First-principles data

Within r2SCAN+U, CoCa2PoO6 [P21/c, monoclinic] is found to have an electron DOS mass m_de of 0.73 m_0, a N_c at 300 K of 1.6e+19 cm^-3, a spacing of the two lowest conduction bands in the spin channel of the CBM of 0.81 eV, a hole effective mass m_p* of 2.3 m_0, a density-of-states mass m_d* for holes of 2.9 m_0 and a N_v at 300 K of 1.3e+20 cm^-3.
Within r2SCAN+U+rVV10, FeTlNaCl5 [C2/c, monoclinic] is found to have an electron DOS mass m_de of 23 m_0, a N_c at 300 K of 2.9e+21 cm^-3, a spacing of the two lowest conduction bands in the spin channel of the CBM of 0.00 eV, a hole effective mass m_p* of 15 m_0, a density-of-states mass m_d* for holes of 8.0 m_0 and a N_v at 300 K of 5.6e+20 cm^-3.
Within r²SCAN, Ca4Ta2O9 [P63/m] is found to have an electron DOS mass m_de of 2.1 m_0, a N_c at 300 K of 7.8e+19 cm^-3, an energy separation to the next conduction band of 0.00 eV, a hole effective mass m_p* of 5.3 m_0, a density-of-states mass m_d* for holes of 10 m_0 and a N_v at 300 K of 8.2e+20 cm^-3.
Within r²SCAN, 2H-copper scandium oxide [P63/mmc, hexagonal] is found to have an electron DOS mass m_de of 2.3 m_0, a N_c at 300 K of 8.6e+19 cm^-3, an energy separation to the next conduction band of 0.38 eV, a hole effective mass m_p* of 3.2 m_0, a density-of-states mass m_d* for holes of 19 m_0 and a N_v at 300 K of 2.1e+21 cm^-3.
Within r²SCAN, PdPbRbF6 [Imma, orthorhombic] is found to have an electron DOS mass m_de of 3.7 m_0, a N_c at 300 K of 1.8e+20 cm^-3, a spacing of the two lowest conduction bands in the spin channel of the CBM of 0.04 eV, a hole effective mass m_p* of 2.1 m_0, a density-of-states mass m_d* for holes of 3.2 m_0 and a N_v at 300 K of 1.4e+20 cm^-3.
C8H20Cl4O6Tc [Fdd2, orthorhombic] was studied in r2SCAN+rVV10, where its electron DOS mass m_de equals 16 m_0, its N_c at 300 K equals 1.6e+21 cm^-3, its spacing of the two lowest conduction bands in the spin channel of the CBM equals 0.00 eV, its energy offset to the CBM of the other spin channel equals 1.07 eV, its hole effective mass m_p* equals 12 m_0 and its density-of-states mass m_d* for holes equals 7.0 m_0.
Within r²SCAN, YEuSi2O7 [C2, monoclinic] is found to have an electron DOS mass m_de of 9.8 m_0, a N_c at 300 K of 7.6e+20 cm^-3, a spacing of the two lowest conduction bands in the spin channel of the CBM of 4.61 eV, an energy offset to the CBM of the other spin channel of 3.85 eV, a hole effective mass m_p* of 5.9 m_0 and a density-of-states mass m_d* for holes of 5.1 m_0.
Within r2SCAN+rVV10, C10H11NO4 [P-1, triclinic] is found to have an electron DOS mass m_de of 15 m_0, a N_c at 300 K of 1.4e+21 cm^-3, an energy separation to the next conduction band of 0.00 eV, a hole effective mass m_p* of 24 m_0, a density-of-states mass m_d* for holes of 17 m_0 and a N_v at 300 K of 1.7e+21 cm^-3.